DFT results

Formula & Space group & Method & Result \\
\hline
hexagonal Mn₅Co & P6̄2m & r2SCAN & conventional cell volume (Z = 1) 61.70 Å³ \\
orthorhombic Tl₃ClBr₂ & Immm & HSE06 & conventional cell volume 447.0 Å³; number of formula units Z 2 \\
tetragonal Ag₈Cu₈Zn₇ZrSn₈Se₃₂ & I4̄ & r2SCAN+rVV10 & conventional cell volume (Z = 2) 3150 Å³ \\
monoclinic InAl₂GaAs₃Sb & Cm & PBEsol & conventional cell volume (16 atoms) 409.2 Å³ \\